Calculated properties

[DFT (r2SCAN)] Ta2Pd3Se8 (Pbam): cell volume (Z = 2) = 612.0 Å³
[DFT-PBEsol] MgAl2GeN4 (#121): volume of the conventional unit cell = 177.4 Å³, number of formula units Z = 2
[DFT (r2SCAN)] Ga2O3 (#36): cell volume V (20 atoms) = 286.4 Å³, volume per atom = 14.32 Å³
[DFT (r2SCAN)] NaPtB (#187): unit-cell volume (Z = 1) = 50.37 Å³, volume per atom = 16.79 Å³
[DFT (r2SCAN)] thorianite (ThO2): cell volume V = 175.8 Å³, number of formula units Z = 4, volume per atom = 14.65 Å³
[DFT (r2SCAN)] Mn2TiGe (#225): unit-cell volume = 224.2 Å³, number of atoms in the cell = 16
[PBE+D3(BJ)] CdSnO3 (#62): volume of the unit cell = 253.2 Å³, number of formula units Z = 4, volume per atom = 12.66 Å³
[PET-OMAD-S (machine-learned potential)] Ga4NP2Bi (#25): volume of the conventional unit cell = 159.0 Å³, number of atoms in the cell = 8
[DFT-PBE] Ge2Si3 (#12): volume of the conventional unit cell = 434.9 Å³, number of formula units Z = 4
[PET-OMAD-S (machine-learned potential)] MgZnSi2N4 (Pc): unit cell volume = 167.4 Å³, number of formula units Z = 2, volume per atom = 10.46 Å³
[DFT-PBEsol] rock-salt BaO: volume of the conventional unit cell = 165.4 Å³, number of formula units Z = 4
[r2SCAN+D3(BJ)] HgAsP (Cm): cell volume V (6 atoms) = 148.3 Å³
[DFT (r2SCAN)] MgPd2 (#62): cell volume (Z = 4) = 183.5 Å³
[DFT (r2SCAN)] BaPtSbO6 (#149): cell volume = 140.9 Å³, number of formula units Z = 1, volume per atom = 15.66 Å³
[MACE-MPA-0 (machine-learned potential)] TaPbS2 (#63): unit cell volume = 357.3 Å³, number of formula units Z = 4, volume per atom = 22.33 Å³
[DFT (r2SCAN)] La2PtGa7 (P4mm): cell volume (10 atoms) = 201.7 Å³, volume per atom = 20.17 Å³
[HSEsol+SOC] ScRhGaAl4 (#123): unit-cell volume = 115.0 Å³, number of formula units Z = 1, volume per atom = 16.42 Å³
[DFT (r2SCAN)] Zr6AlSe2 (#58): cell volume V = 749.9 Å³, number of formula units Z = 4
[DFT-PBEsol] SmB2C2 (#127): volume of the unit cell = 106.3 Å³, number of atoms in the cell = 10
[MACE-MPA-0 (machine-learned potential)] Co3Pt5 (#123): cell volume V (8 atoms) = 112.9 Å³, volume per atom = 14.11 Å³
[DFT-PBEsol] Sr4ZnSi3 (#25): unit cell volume (8 atoms) = 222.6 Å³, volume per atom = 27.83 Å³
[MACE-MPA-0 (machine-learned potential)] Y5Sc3O4 (#5): volume of the unit cell (24 atoms) = 442.6 Å³
[MACE-MPA-0 (machine-learned potential)] alpha-ZrSi (#62): volume of the unit cell (8 atoms) = 140.8 Å³
[DFT (r2SCAN)] Ge2Si2O7 (C2/c): unit cell volume = 666.2 Å³, number of atoms in the cell = 44